Computed values

Crystal; Symmetry; Theory; Result
Ca2HFCl2; P-4m2; rVV10; "unit cell volume (6 atoms) 102.0 Å³; volume per atom 17.00 Å³"
intermetallic Pd4Cu5; Immm, orthorhombic; HSE06 hybrid DFT; "unit cell volume 241.3 Å³; number of formula units Z 2"
NaBaAgSnSe4; I-4, tetragonal; r2SCAN meta-GGA; unit cell volume (16 atoms) 467.6 Å³
Sc3RhC4; Immm; GGA-PBEsol; "unit cell volume 181.4 Å³; number of formula units Z 2"
Ni3AgCu2Al2; R3m; GGA-PBEsol; "unit cell volume (hexagonal axes) 292.1 Å³; number of formula units Z 3"
Si5Ge2CSn2; Cm, monoclinic; GGA-PBEsol; unit cell volume (Z = 2) 410.3 Å³
yttrium aluminum nitride YAl2N3; P-3m1, trigonal; DFT-LDA; unit cell volume (Z = 2) 146.3 Å³
intermetallic Fe2Co; Fmmm, orthorhombic; GGA-PBEsol; unit cell volume (Z = 4) 131.4 Å³
intermetallic Li2Ag3; I4/mmm, tetragonal; GGA-PBEsol; "unit cell volume (10 atoms) 153.9 Å³; volume per atom 15.39 Å³"
Ba2Ag6AlGa3; P-6m2; PET-OMat-S (machine-learned potential); unit cell volume (12 atoms) 270.1 Å³
Ta4SbC2As; P-6m2; MACE-MPA-0 (machine-learned potential); "unit cell volume 119.7 Å³; number of formula units Z 1; volume per atom 14.96 Å³"
Sr2OI2; Ibam, orthorhombic; r2SCAN meta-GGA; "unit cell volume 643.2 Å³; number of formula units Z 4"
sodium cobalt protactinium oxide Na4Co3PaO8; C2/m, monoclinic; r2SCAN+U; "unit cell volume 372.5 Å³; number of formula units Z 2"
intermetallic Rh2Pd3; R-3m, rhombohedral; GGA-PBEsol; unit cell volume (hexagonal axes, 15 atoms) 211.6 Å³
Cs2SnBr4I2; I4/mmm, tetragonal; PET-MAD-S 1.6+D3(BJ) (machine-learned potential); "unit cell volume (18 atoms) 680.8 Å³; volume per atom 37.82 Å³"
intermetallic YNi4Cu; F-43m, cubic; HSE06 hybrid DFT; unit cell volume (Z = 4) 317.5 Å³